1. SiC (P6cc): HSE06 hybrid DFT conventional cell volume (Z = 12) 304.8 Å³
2. SnAuCa (F-43m): r2SCAN meta-GGA conventional cell volume 312.4 Å³, number of atoms in the cell 12
3. Sr24Hf3MoO32 (P4/mmm): r2SCAN meta-GGA unit cell volume (60 atoms) 1036 Å³, volume per atom 17.26 Å³
4. Nb3CN2 (Immm): DFT (PBE) unit cell volume (12 atoms) 131.9 Å³
5. iron disilicide (Cmce): r2SCAN meta-GGA cell volume V (Z = 16) 586.6 Å³
6. RuGe2 (Cmce): DFT (PBEsol) cell volume 383.3 Å³, number of atoms in the cell 24, volume per atom 15.97 Å³
7. ordered ZrSb0.5P0.5 (P6_3/mmc): r2SCAN meta-GGA unit cell volume 170.4 Å³, number of atoms in the cell 8
8. Ga2TiZr5C2 (Amm2): r2SCAN meta-GGA unit cell volume 345.1 Å³, number of formula units Z 2
9. magnesium orthogermanate (Imma): rigid-ion Morse (force field) unit-cell volume 590.9 Å³, number of formula units Z 8
10. Ir3Ru2Y2B4 (Fmmm): r2SCAN meta-GGA conventional cell volume (Z = 4) 603.7 Å³
11. half-Heusler NiErSb (F-43m): MACE-MPA-0 (machine-learned potential) volume of the conventional unit cell 253.4 Å³, number of formula units Z 4, volume per atom 21.12 Å³
12. Sn2W (I4/mcm): HSE06 hybrid DFT volume of the conventional unit cell 246.8 Å³, number of formula units Z 4
13. SrAu2SiSSe3 (P1): HSE06 hybrid DFT unit cell volume (8 atoms) 217.0 Å³
14. Cd4SSeTe2 (Pm): PBE+D3(BJ) conventional cell volume 247.0 Å³, number of formula units Z 1, volume per atom 30.87 Å³
15. InNb2 (I4/mmm): PET-OMat-S (machine-learned potential) conventional cell volume 117.7 Å³, number of atoms in the cell 6, volume per atom 19.61 Å³
16. TiZrAg2Y2S8 (C2/m): HSE06 hybrid DFT cell volume V 640.9 Å³, number of formula units Z 2
17. lead hafnate (R3c): DFT (PBEsol) cell volume (hexagonal axes, Z = 6) 420.7 Å³
18. ordered In0.4Ga0.6P (R3m): DFT-LDA volume of the unit cell (hexagonal axes) 658.6 Å³, number of atoms in the cell 30
19. C4H5IN2O (P-1): rVV10 conventional cell volume (26 atoms) 304.5 Å³
20. AgBa2O4 (I4/mmm): DFT (PBEsol) unit cell volume 220.4 Å³, number of atoms in the cell 14, volume per atom 15.74 Å³
21. Ta3Bi7O18 (P1): r2SCAN meta-GGA unit cell volume (Z = 2) 821.0 Å³, volume per atom 14.66 Å³
22. Ni2Mo3P (Fd-3m): DFT (PBE) cell volume (96 atoms) 1253 Å³
23. CoCu2K3F9 (P4/mmm): r2SCAN+U cell volume V (15 atoms) 197.7 Å³, volume per atom 13.18 Å³
24. Al4CuIr (C2/m): optB88-vdW unit cell volume 175.0 Å³, number of formula units Z 2
25. MoZr2Cd (P4/mmm): MS-B86bl volume of the conventional unit cell (Z = 1) 80.94 Å³
26. LuY3La2O9 (P3m1): DFT (PBEsol) conventional cell volume 210.5 Å³, number of formula units Z 1
27. Fe2La2SiGe3 (P1): DFT (PBEsol) unit cell volume 294.3 Å³, number of formula units Z 2, volume per atom 18.40 Å³
28. NbTiSe3S3 (Pm): optB88-vdW unit cell volume 160.5 Å³, number of atoms in the cell 8
29. Sc2LaCs3S6 (Cm): r2SCAN meta-GGA cell volume 677.9 Å³, number of atoms in the cell 24
30. CuHg2BSe4 (I-4): MACE-MPA-0+D3(BJ) (machine-learned potential) cell volume V (16 atoms) 359.6 Å³
31. V2TlO5 (P4/n): r2SCAN meta-GGA volume of the unit cell (16 atoms) 278.9 Å³
32. NiCoBaSb2 (I-4m2): DFT (PBEsol) unit-cell volume 220.2 Å³, number of formula units Z 2